Na3PO4 (trisodium phosphate) (P21/m, no. 11) / a learned potential, harmonic, on a structure that the potential relaxed and DFT didn't / edge ratio ν_high/ν_low of the lowest-lying vibrational band gap predicted by an ML potential (1 for a gapless spectrum) 1.26 / MLIP zero-point energy E_ZPE 74.6 meV atom⁻¹ / vibrational entropy at 298 K from a machine-learning potential 168.0 J/(mol K) [measured: Na3PO4 (tetragonal, P-421c): standard entropy = 173.8 J/(mol K) (298 K)]
Cu3RhCl6 (R3, no. 146) / PET-MAD, harmonic, on a structure that the potential relaxed and DFT didn't / edge ratio ν_high/ν_low of the lowest-lying vibrational band gap predicted by an ML potential (1 for a gapless spectrum) 1.15 / MLIP zero-point energy E_ZPE 32.8 meV atom⁻¹ / vibrational entropy at 298 K from a machine-learning potential 372 J/(mol K)
Sr2PdC3 (P3m1, no. 156) / a learned potential, harmonic, on a structure that the potential relaxed and DFT didn't / edge ratio ν_high/ν_low of the lowest-lying vibrational band gap predicted by an ML potential (1 for a gapless spectrum) 1 / MLIP zero-point energy E_ZPE 89.4 meV atom⁻¹ / vibrational entropy at 298 K from a machine-learning potential 159.6 J/(mol K)
MnV2O7 (C2) / PET-OMat, harmonic, on a structure that the potential relaxed and DFT didn't / edge ratio ν_high/ν_low of the lowest-lying vibrational band gap predicted by an ML potential (1 for a gapless spectrum) 1.06 / MLIP zero-point energy E_ZPE 73.6 meV atom⁻¹ / vibrational entropy at 298 K from a machine-learning potential 186 J/(mol K)
Ba2Cd3Al (Pmc21) / a learned potential, harmonic, on a structure that the potential relaxed and DFT didn't / edge ratio ν_high/ν_low of the lowest-lying vibrational band gap predicted by an ML potential (1 for a gapless spectrum) 1.3 / MLIP zero-point energy E_ZPE 17.4 meV atom⁻¹ / vibrational entropy at 298 K from a machine-learning potential 288.0 J/(mol K)
Mo2H3 (P-3m1, no. 164) / PET-MAD, harmonic (on a structure that the potential relaxed and DFT didn't) / edge ratio ν_high/ν_low of the lowest-lying vibrational band gap predicted by an ML potential (1 for a gapless spectrum) 2.61 / MLIP zero-point energy E_ZPE 136.3 meV atom⁻¹ / vibrational entropy at 298 K from a machine-learning potential 63.5 J/(mol K) / constant-volume heat capacity C_V at 298 K (MLIP, harmonic approximation) 59.0 J/(mol K)
LaIrBeH2 (P63/mmc, no. 194), element: H / PET-MAD, harmonic (on a structure that the potential relaxed and DFT didn't) / edge ratio ν_high/ν_low of the lowest-lying vibrational band gap predicted by an ML potential (1 for a gapless spectrum) 2.19 / MLIP zero-point energy E_ZPE 108.6 meV atom⁻¹ / vibrational entropy at 298 K from a machine-learning potential 110.5 J/(mol K) / constant-volume heat capacity C_V at 298 K (MLIP, harmonic approximation) 77.0 J/(mol K) / H-projected average phonon frequency ⟨ω⟩ (ML potential) 1180 cm⁻¹ / rms displacement of H along one axis at 298 K from a machine-learned potential 0.148 Å
LaSnH (Cmcm, no. 63), element: Sn / a learned potential, harmonic, on a structure that the potential relaxed and DFT didn't / edge ratio ν_high/ν_low of the lowest-lying vibrational band gap predicted by an ML potential (1 for a gapless spectrum) 1.08 / MLIP zero-point energy E_ZPE 62.5 meV atom⁻¹ / vibrational entropy at 298 K from a machine-learning potential 86.1 J/(mol K) / Sn-projected average phonon frequency ⟨ω⟩ (ML potential) 120 cm⁻¹ / rms displacement of Sn along one axis at 298 K from a machine-learned potential 0.085 Å
LiMgIn (Pnma) / a learned potential, harmonic, on a structure that the potential relaxed and DFT didn't / edge ratio ν_high/ν_low of the lowest-lying vibrational band gap predicted by an ML potential (1 for a gapless spectrum) 1.25 / MLIP zero-point energy E_ZPE 33.8 meV atom⁻¹ / vibrational entropy at 298 K from a machine-learning potential 99.3 J/(mol K)
MgIrH3 (Cmcm), element: H / PET-OMat, harmonic (on a structure that the potential relaxed and DFT didn't) / edge ratio ν_high/ν_low of the lowest-lying vibrational band gap predicted by an ML potential (1 for a gapless spectrum) 1.5 / MLIP zero-point energy E_ZPE 135.8 meV atom⁻¹ / vibrational entropy at 298 K from a machine-learning potential 75.5 J/(mol K) / constant-volume heat capacity C_V at 298 K (MLIP, harmonic approximation) 65.5 J/(mol K) / H-projected average phonon frequency ⟨ω⟩ (ML potential) 1099 cm⁻¹
Hf2V3Os (R-3m, no. 166) / PET-MAD, harmonic (on a structure that the potential relaxed and DFT didn't) / edge ratio ν_high/ν_low of the lowest-lying vibrational band gap predicted by an ML potential (1 for a gapless spectrum) 1 / MLIP zero-point energy E_ZPE 29.3 meV atom⁻¹ / vibrational entropy at 298 K from a machine-learning potential 206.4 J/(mol K) / constant-volume heat capacity C_V at 298 K (MLIP, harmonic approximation) 141.6 J/(mol K)
ordered NaGa0.5Al0.5Si (P-6m2, no. 187) / PET-MAD, harmonic (on a structure that the potential relaxed and DFT didn't) / edge ratio ν_high/ν_low of the lowest-lying vibrational band gap predicted by an ML potential (1 for a gapless spectrum) 1 / MLIP zero-point energy E_ZPE 37.7 meV atom⁻¹ / vibrational entropy at 298 K from a machine-learning potential 93.3 J/(mol K) / constant-volume heat capacity C_V at 298 K (MLIP, harmonic approximation) 67.8 J/(mol K)